Simulation summary

Calculations on the (10-11) facet of Ba3(BO3)2 (R-3c, #167) (O-terminated, with BaBO beneath, from the bulk band edges) with HSE06 yield a surface ionization energy of 4.84 eV.
With r2SCAN+rVV10, we obtain for the (001) facet of Ag2HgSnS4 (I-42m, #121) (terminated by a half-occupied layer of Ag, with 2 S beneath, from the bulk band edges) a surface ionization energy of 5.34 eV.